Computed values

hybrid DFT (HSE06) predicts that Cd₂Mg₃S₃Se₂ (space group Imm2) has a computed band gap of 2.83 eV.
hybrid DFT (HSE06) gives Na6Ag6ClF23 (space group Cm) a computed band gap of 2.40 eV.